At the PBEsol level, LaLuSc2Se6 [P3m1] (-4.5% uniaxial strain along [1-100]) shows a mean strain normal to the load axis of 3.099 %. According to r2SCAN, MgCdZn2O4 [R3m] (+2% uniaxial strain along [0001]) has a mean strain normal to the load axis of -0.609 %. At the PBEsol level, RuCo6Ag3 [P3m1] (+1.2% uniaxial strain along [1-100]) shows a mean strain normal to the load axis of -0.362 %. According to r2SCAN, CdInPS [R3m] (+2.4% uniaxial strain along [0001]) has a mean strain normal to the load axis of -0.611 %. According to r2SCAN, CsIrF6 [R-3m] (-0.75% uniaxial strain along [0001]) has a mean strain normal to the load axis of 0.095 %. According to r2SCAN, Nb3Co2Cu [P-3m1] (-1% uniaxial strain along [11-20]) has a mean strain normal to the load axis of 0.334 %. According to r2SCAN, BaMgAu [P-62m] (+3% uniaxial strain along [11-20]) has a mean strain normal to the load axis of -1.349 %. According to HSE06, 2H-ScCuO2 (+1.5% uniaxial strain along [0001]) has a mean strain normal to the load axis of -0.455 %. According to PBEsol, Cr2NiAu [P4/mmm] (+1.2% uniaxial strain along [110]) has a mean strain normal to the load axis of -0.235 %. According to r2SCAN, Fe2NiB [I-4] (+0.5% uniaxial strain along [001]) has a mean strain normal to the load axis of -0.125 %.